crystal; space group; system; functional; result
Mg1 O4 Sn3; Cm; atomically thin sheet, 2-layer; PBE+D3; calculated electronic band gap 0.0 eV
Al1 Rh1; P6₃/mmc; -; PET-OMat-S (machine-learned potential); bulk modulus 162 GPa
Ge2 S3; P3̄1m; -; r2SCAN+rVV10; E_form -0.3 eV atom⁻¹
Bi1 Rb1 Sr1; P4/nmm; -; HSE; "calculated minimum direct energy gap 1.24 eV; ρ_calc 4.39 g/cc"
Ac3 B1 O6; Cm; -; the learned potential PET-MAD, at its own relaxed structure and not DFT's; "MLIP-relaxed volume 16.42 Å^3/atom; ML-potential energy of formation for structures optimised with the same potential -3.298 eV atom⁻¹; MLIP energy above competing phases (MLIP-relaxed structures) 138 meV atom⁻¹"
CsKO; F-43m; -; r²SCAN; static εr 12
Co1 F6 Fe1; P1̄; -; r2SCAN+U fit to orders, Monte Carlo; T_N from exchange constants fitted to spin-configuration energies 516 K
Rb; Im3̄m; -; GGA-PBEsol; mean ρ0 × λ over crystal directions 24.71 10⁻¹⁶ Ω m²